First-principles data

Compound; Symmetry; Theory; Cell volume [Å³]; Number of formula units Z
Bi₂HgZnAs₂; Pm, No. 6; PET-OMat-S (machine-learned potential); 160.0; 1